Cd2Hg2SeS3 (space group No. 5) / PET-MAD-S 1.6 (machine-learned potential) / lowest ω_opt(Γ) (< 0 if imaginary) 24.08 cm-1
Mg3HgTe4 (space group No. 215), +1.5% uniaxial strain parallel to [001] / AM05 / lowest ω_opt(Γ) (< 0 if imaginary) 32.56 cm-1
W5MoSi2 (space group No. 115) / DFT-PBEsol / lowest ω_opt(Γ) (< 0 if imaginary) 110.3 cm-1 / 300 K lattice-scattering resistivity in the basal plane 13.56 micro-ohm cm / ρc (phonon-limited, 300 K) 14.16 micro-ohm cm / dimensionless electron–phonon coupling λel-ph 0.430 / electronic mean free path ℓ at 300 K 7.493 nm
Sc4Si3GeO14 (space group No. 6) / DFT-PBEsol / lowest ω_opt(Γ) (< 0 if imaginary) 136.1 cm-1 / relative permittivity εr (electronic contribution, averaged over directions) 3.878 / long-wavelength refractive index n∞ averaged over polarisation directions 1.969
C15 TiCo2 (space group Fd-3m), +2% biaxial strain in the (110) plane / DFT-r2SCAN / lowest ω_opt(Γ) (< 0 if imaginary) -48.60 cm-1
ScIrGa2 (space group No. 63), at 1.5 GPa / DFT-PBEsol / lowest ω_opt(Γ) (< 0 if imaginary) 63.61 cm-1
Ga4AlN3Sb2 (space group No. 160) / DFT-r2SCAN / lowest ω_opt(Γ) (< 0 if imaginary) -29.24 cm-1
Na3TeF (space group No. 221) / DFT-PBEsol / lowest ω_opt(Γ) (< 0 if imaginary) 107.8 cm-1
Hg3SSe2 (space group P3m1), at 4 GPa / PET-OMat-S (machine-learned potential) / lowest ω_opt(Γ) (< 0 if imaginary) 15.09 cm-1